Formula, Space group, Functional, Average distance d_avg from Zr to the 12 nearest atoms [Å], Average distance d_avg from Hf to the 12 nearest atoms [Å]
Hf2ZrIr6Pt3, "C2/m, no. 12", DFT (r2SCAN), 2.805, 2.801